{"formula": "amorphous C35B30N19Si16 at 2.620 g/cm³", "xc": "r²SCAN+rVV10", "remark": "a learned potential made the glass", "average B Born effective charge Z* [e]": 1.45, "average C Born effective charge Z* [e]": -1.33, "average N Born effective charge Z* [e]": -2.64, "average Si Born effective charge Z* [e]": 3.32}